Computed values

1. HfTaRu₂O₈ [C2/m]: r2SCAN (remark: another spin order may be lower) total magnetic moment per formula unit 3.0 μB
2. Heusler Co₂MnSb: r2SCAN+SOC total magnetic moment 6.00 μB/formula unit
3. Ba2HgO2Cl2 [C2/m]: optB86b-vdW net magnetic moment 0.00 μB per formula unit
4. Rb₃Ce₂ThSe₆ [C2/m]: r2SCAN+rVV10 magnetic moment per formula unit 0.00 μB
5. AgPbSF [P6₃mc]: r2SCAN+rVV10 total spin moment 0.00 μB/formula unit
6. Mg₂InOsO₆ [R3]: r2SCAN magnetic moment 0.00 μB/formula unit
7. Ba₂Sn₃O₇(OH)₂ [P1̄]: r2SCAN+rVV10 magnetic moment 0.00 μB per formula unit
8. CrGaV₂O₈ [C2/m]: TPSS (remark: another spin order may be lower) total spin moment 3.0 μB per formula unit
9. Ba₄Zn₅Ge₂₉ [F4̄3m]: r2SCAN magnetic moment 1.54 μB per formula unit
10. Lu₂AgNbO₆ [Pnnm]: r2SCAN magnetic moment per formula unit 0.00 μB
11. NiFe [R3̄m]: PBE total magnetic moment 3.18 μB per formula unit
12. LiPtAlGe [F4̄3m]: r2SCAN net magnetic moment 0.00 μB per formula unit
13. Y3Hf2N5 [R-3m]: r2SCAN total magnetic moment 0.00 μB per formula unit
14. CuSnF₆ [P1̄]: r2SCAN magnetic moment 0.00 μB/formula unit
15. Ta₅Ga₃ [I4/mcm]: r2SCAN net moment 0.00 μB per formula unit
16. MgCdSn₂Sb₄ [I4̄]: r2SCAN+rVV10 total magnetic moment 0.00 μB/formula unit
17. Mg₂Au [P6₂22]: r2SCAN net magnetic moment per formula unit 0.00 μB
18. Sr₄LaTe₅ [I4/mmm]: r2SCAN+rVV10 net magnetic moment 0.00 μB/formula unit
19. Sr₂BN₂Cl [Pnma]: r2SCAN+rVV10 net moment 0.00 μB per formula unit
20. Ag₆Mg₇Al₄Se₁₆ [I4̄3m]: r2SCAN+rVV10 net moment per formula unit 0.00 μB
21. Fe₂Co₃Mn₃ [Pmmm]: PBE (remark: doubtful; another spin order may be lower) net moment 4.58 μB/formula unit
22. Co₂AlNi [P6̄m2]: PBEsol (remark: another spin order may be lower) total magnetic moment 3.38 μB/formula unit
23. Bi₃AsO₆ [P1̄]: HSE06+D3 total magnetic moment per formula unit 0.00 μB
24. Fe₅Ga₃Sn₂ [Cmcm]: r2SCAN net magnetic moment per formula unit 11.79 μB
25. Mn₃Fe₂Pd [P3m1]: r2SCAN (remark: not the ground state) net moment 17.62 μB/formula unit
26. Sr₁₂Ag₄Te₁₅ [C2/m]: r2SCAN net magnetic moment per formula unit 0.00 μB
27. La₂MgPtSe₅ [Cc]: r2SCAN+rVV10 magnetic moment per formula unit 0.00 μB
28. CePtGe2 [Immm]: r2SCAN magnetic moment 0.25 μB/formula unit
29. Sr₂RuSnO₆ [P4/mmm]: r2SCAN+rVV10 (remark: another spin order may be lower) total spin moment 2.03 μB per formula unit
30. CuAsTe [Pnma]: PBEsol total magnetic moment 0.00 μB per formula unit
31. MnAl₂O₄ spinel [Fd3̄m]: PBE+U total spin moment per formula unit 0.00 μB
32. Tl3NbSe4 [I-43m]: HSEsol magnetic moment 0.00 μB/formula unit